With SevenNet-0 (machine-learned potential), we obtain for monoclinic BaNbP$_2$O$_8$ (C2/m) a lowest q = 0 optical phonon frequency ν$_{opt}$ (minus sign if imaginary) of 34.20 cm-1.